Task: estimate the r2SCAN+U+rVV10 result for LiTl2TiBr6 (C2/m).
Answer: volume of the conventional unit cell (Z = 2) 562.2 Å³